Computed values

| formula | symmetry | theory | refractive index (RI) | optical birefringence |
|---|---|---|---|---|
| GaMg3N3 | R3m, #160 | r²SCAN, of the electrons alone, at long wavelengths | 2.268 | 0.035 |
| HfK2Li2Te4 | C2/m, #12 | r²SCAN, of the electrons alone | 2.603 | 0.636 |
| AgC4N3 | Cmcm, #63 | r²SCAN, of the electrons alone, at long wavelengths | 1.604 | 0.357 |
| IMoS | F-43m, #216 | r²SCAN, of the electrons alone | 2.915 | 0.000 |